Calculated properties

## Sr₃VBiO₈ (#160)
r²SCAN+D3(BJ)-ATM results
cell volume V (hexagonal axes): 600.0 Å³
number of formula units Z: 3